Calculated properties

| Crystal | Space group | Method | Net moment [μB per atom] |
|---|---|---|---|
| CuSbTeO6 | P-31c | DFT (r2SCAN) | 0.01 |
| V3O4 | I41/amd | r²SCAN+U | 0.00 |
| KIn5Te6 | P-3m1 | r²SCAN+rVV10 | 0.00 |
| Ag3CuPd3O8 | C2/m | r²SCAN+U | 0.00 |
| MnCo2In3 | Cmmm | DFT (r2SCAN) | 1.03 |
| Cr6Pt | I4/mmm | DFT (r2SCAN) | 0.00 |
| GdPS4 | I41/acd | DFT (r2SCAN) | 0.00 |
| Zr6CN3 | R3 | DFT (r2SCAN) | 0.00 |